DFT results

Calculations on Ca$_{3}$SbBrCl$_{2}$ [P4/mmm] with DFT-PBEsol yield a ΔE$_{f}$ of -1.87 eV/atom. Calculations on LiBi$_{4}$Nb$_{3}$O$_{14}$ [C2/c] (+4.5% shear strain between [001] and [010]) with rev-vdW-DF2 yield a calculated band gap of 2.91 eV. When unstrained LiBi4Nb3O14 (C2/c) is measured, the band gap is 3.0 eV. With hybrid DFT (HSE06), we obtain for Nd$_{3}$InS$_{6}$ [Pnnm] (remark: 4f levels left out) a calculated band gap of 1.73 eV. Calculations on Cr$_{21}$Fe$_{2}$C$_{6}$ [Fm$\bar{3}$m] with DFT (r2SCAN) yield an elastic constant C$_{11}$ of 405 GPa, an elastic constant C$_{12}$ of 153 GPa and an elastic constant C$_{44}$ of 150 GPa. With DFT (r2SCAN), we obtain for Ir$_{3}$InB$_{2}$ [Pmma] an Ir-5d N(E$_{F}$) per eV per Ir atom of 0.42, an In-5s N(E$_{F}$) per eV per In atom of 0.022, an In-5p N(E$_{F}$) per eV per In atom of 0.11 and a B-2p N(E$_{F}$) per eV per B atom of 0.087. Calculations on Na$_{\mathrm{i}}$ migration in orthorhombic Si$_{2}$N$_{2}$O [Cmc2$_{1}$] (singly positive) with hybrid DFT (HSE06) yield a migration energy barrier along the [0 0 1] direction of 0.51 eV. With r²SCAN+rVV10 with HSE06 band edges, we obtain for a V$_{\mathrm{Bi}}$ center in Ca$_{2}$BiF [P2$_{1}$/c] a trap level E$_{t}$ − E$_{v}$ (+/2+) of 0.44 eV, a trap depth E$_{c}$ − E$_{t}$ (+/2+) of 1.12 eV, a trap level E$_{t}$ − E$_{v}$ (0/+) of 1.30 eV and a trap depth E$_{c}$ − E$_{t}$ (0/+) of 0.26 eV. With optB88-vdW, we obtain for PdS$_{2}$Br$_{6}$ [P$\bar{1}$] (at 8 GPa) (remark: doubtful: the gap is so narrow that the bands may be inverted) a hole eff. mass (directional harmonic avg.) of 0.523 m_0.